First-principles data

| Crystal | Symmetry | Method | Remark | Result |
|---|---|---|---|---|
| Li2CoSn5 | C2 | DFT-r2SCAN | - | unit cell volume 756.8 Å³; number of formula units Z 4; volume per atom 23.65 Å³ |
| La4OsI5 | C2/m | r2SCAN+rVV10 | - | volume of the conventional unit cell (Z = 2) 768.4 Å³ |
| LiPd2Sn | Fm-3m | BLYP | - | volume of the unit cell 272.4 Å³; number of formula units Z 4; volume per atom 17.02 Å³ |
| diarsenic triselenide | P-3m1 | HSE06+D3(BJ) | - | unit-cell volume 109.4 Å³; number of formula units Z 1 |
| Ag3GaAl2 | Pmmn | PET-OMAD-S (machine-learned potential) | - | volume of the conventional unit cell 194.0 Å³; number of atoms in the cell 12; volume per atom 16.17 Å³ |
| Mg2SeTe | P4/mmm | rev-vdW-DF2 | - | volume of the unit cell 97.77 Å³; number of atoms in the cell 4; volume per atom 24.44 Å³ |
| WGeSi | Cmcm | DFT-PBEsol | - | cell volume (12 atoms) 169.8 Å³ |
| Ag2MgSnS4 | P-42m | DFT-r2SCAN | - | conventional cell volume (Z = 1) 190.9 Å³ |
| Sr2Mg2SiSn | P2_1/m | DFT-PBEsol | - | volume of the unit cell 327.4 Å³; number of formula units Z 2 |
| WPb2 | P6_222 | AM05 | doubtful | conventional cell volume 192.9 Å³; number of formula units Z 3 |
| AlIn3PAs2Sb | Pm | DFT-PBE | - | volume of the conventional unit cell (8 atoms) 229.7 Å³ |
| YFeNi2 | P6_3/mmc | DFT-r2SCAN | - | unit cell volume 129.7 Å³; number of formula units Z 2 |
| BaZnSn | P4/nmm | DFT-r2SCAN | - | cell volume V (Z = 2) 183.4 Å³; volume per atom 30.57 Å³ |
| Cs3Sc2HfTe6 | C2/m | r2SCAN+rVV10 | - | conventional cell volume 834.2 Å³; number of formula units Z 2; volume per atom 34.76 Å³ |
| TiCu | P-6m2 | EAM (force field) | doubtful: it relaxed to a cell whose proportions differ from the given one's by over 8% | unit cell volume (Z = 1) 30.12 Å³ |
| Mg2AlSbO6 | R3 | DFT-r2SCAN | - | unit cell volume (hexagonal axes, Z = 3) 306.6 Å³; volume per atom 10.22 Å³ |